Computed values

## BIBO (BiB3O6) (Pca21, no. 29), H_{i} defect
r2SCAN with HSE06 band edges results
remark: further charges may be stable
transition level above valence band (+1/-1): 4.24 eV
transition level below conduction band (+1/-1): 1.13 eV

## Ti2MnPdSb2 (R3m)
DFT-r2SCAN results
resistivity times mean free path along worst axis: 216 ×10⁻¹⁶ Ω m²

## rock-salt scandium(III) nitride (210) surface, top layer ScN, then ScN
DFT-r2SCAN results
outer atoms move out from slab middle (Sc): -0.11 Å
outer atoms move out from slab middle (N): -0.09 Å

## BiNbO4 (Pnna), at 600 K
DFT-r2SCAN results
lattice thermal conductivity (a): 2.0 W/(m K)
lattice thermal conductivity (b): 1.7 W/(m K)
lattice thermal conductivity (c): 1.4 W/(m K)

## Mn4RuGa5 (P4/m, no. 83)
DFT-r2SCAN results
magnetic moment: 0.0 μB/atom

## NdPtAl (Pnma)
DFT-r2SCAN results
mean Bader basin volume (Nd): 19.5 Å³
mean Bader basin volume (Pt): 32.8 Å³
mean Bader basin volume (Al): 10.4 Å³

## Ba2CuIrO6 (I4/m, no. 87), temperature: 300 K
DFT-r2SCAN results
cubic forces at classical thermal displacements percent of harmonic: 20
four phonon percent of heat carrying phonons scattering: 17
tunnelling percent of conductivity: 8

## EuDy2Ta2WN6 (310) surface (Cmcm, no. 63)
DFT-r2SCAN results
work function: 3.2 eV